Crystal; Case; Method; Defect acceptor level above the VBM (DD-RSH-CAM) [eV]; Distance of the deepest charge transition level from the closer band edge, calculated with DD-RSH-CAM [eV]; DD-RSH-CAM donor ionisation energy E_CBM − E_D of the anion vacancy [eV]
β-MgCl2; V_Cl defect; the study of a defect in DD-RSH-CAM (with r2SCAN+rVV10's lattice and size correction); 6.57; 2.97; 2.97